DFT results

According to r2SCAN meta-GGA, Ba2Pt4Sn3Ge (P-4m2) has a Vzz at the Ba nucleus of 0.74 ×10²¹ V/m², a barium electric field gradient (EFG) asymmetry parameter of 0.76, an absolute value of the nuclear quadrupole coupling constant of barium of 4.21 MHz, a highest zero-field quadrupole resonance frequency of the Ba nuclei of 2.30 MHz, a Vzz at the Ge nucleus of -6.92 ×10²¹ V/m² and a germanium electric field gradient (EFG) asymmetry parameter of 0.00.

At the r2SCAN meta-GGA level, Hg₃FrF₇ (No. 12) shows a Vzz at the Fr nucleus of -29.2 ×10²¹ V/m² and a francium electric field gradient (EFG) asymmetry parameter of 0.75.